With HSE06, we obtain for CGe2Si2 (R3m, no. 160) a cell volume V (hexagonal axes) of 505.6 Å³ and a number of formula units Z of 6.

With PBE, we obtain for PdCd3 (Pm-3m, no. 221) a cell volume V of 76.73 Å³ and a number of formula units Z of 1.

With PBE, we obtain for Al a cell volume V (4 atoms) of 65.59 Å³.

With PBEsol, we obtain for Ag4Zn2TiGeSe8 (C2, no. 5) a cell volume V of 774.0 Å³, a number of atoms in the cell of 32 and a volume per atom of 24.19 Å³.

With PET-MAD-S 1.6 (machine-learned potential), we obtain for InGaAl3Sb5 (R3m, no. 160) a cell volume V (hexagonal axes) of 913.8 Å³ and a number of atoms in the cell of 30.

With PBEsol, we obtain for ScHfN2 (R-3m, no. 166) a cell volume V (hexagonal axes) of 135.0 Å³ and a number of atoms in the cell of 12.

With r2SCAN, we obtain for Pd8AgZn2 (C2/m, no. 12) a cell volume V (22 atoms) of 326.0 Å³.

Calculations on GeSi2 (Cmcm, no. 63) with PET-OMat-S (machine-learned potential) yield a cell volume V (12 atoms) of 211.5 Å³.

Calculations on In5Sc3N8 (Cmm2, no. 35) with SevenNet-l3i5 (machine-learned potential) yield a cell volume V of 496.9 Å³ and a number of formula units Z of 2.

With r2SCAN, we obtain for Sr2CaP2 (Cmc21, no. 36) a cell volume V (Z = 4) of 601.0 Å³.

With PBEsol, we obtain for Hf3SnS8 (I-42m, no. 121) a cell volume V of 482.7 Å³ and a number of atoms in the cell of 24.

Calculations on ErAl3C3 (P63/mmc, no. 194) with r2SCAN yield a cell volume V (Z = 2) of 172.3 Å³.